[r²SCAN] RbN2H6F [C2/c]: E_hull = 18 meV/atom, cohesive energy per atom = 3.35 eV per atom, volumetric mass density = 2.32 g cm⁻³
[rVV10] Zr3SnS8 [C2/m] (remark: without LO-TO splitting): ω_max(Γ) = 331 cm-1
[r2SCAN+rVV10] GdBa2Cl7 [P2_1/c]: magnetic moment = 0.7 μ_B/atom
[r²SCAN] NbZr6Hf [Amm2]: average Bader charge of Hf = -0.09 e, average Bader charge of Zr = 0.27 e, average Bader charge of Nb = -1.53 e
[r2SCAN+rVV10] MgNa2Po2 [Ibam]: closest Mg–Po contact distance = 2.88 Å, closest Na–Po contact distance = 3.19 Å
[r²SCAN] In2Ca8Si [Immm]: magnetisation μ0M = 0.051 T, spin polarization at the Fermi level = 23 %
[r²SCAN] Al9Ag6La2 [P6/mmm]: per-atom electron population of the occupied La(5d) states = 2.3, mean energy of the filled lanthanum 5d states measured from the Fermi level = -2.36 eV, per-atom electron population of the occupied La(4f) states = 0.1, mean energy of the filled lanthanum 4f states measured from the Fermi level = -1.97 eV, per-atom electron population of the occupied Ag(4d) states = 9.7, mean energy of the filled silver 4d states measured from the Fermi level = -5.75 eV
[PET-OMat-S (machine-learned potential)] AlNiMoTi [F-43m] (remark: without LO-TO splitting): ω_max(Γ) = 307 cm-1